Computed values

BaRh2Cu (R-3m); DFT (r2SCAN); average QTAIM charge of Ba: 1.26 e; average QTAIM charge of Rh: -0.57 e; average QTAIM charge of Cu: -0.11 e
C8H6Br2N2S (Pca21); r2SCAN+rVV10; average QTAIM charge of C: 0.22 e; average QTAIM charge of H: 0.11 e; average QTAIM charge of N: -1.27 e; average QTAIM charge of S: 0.41 e; average QTAIM charge of Br: -0.14 e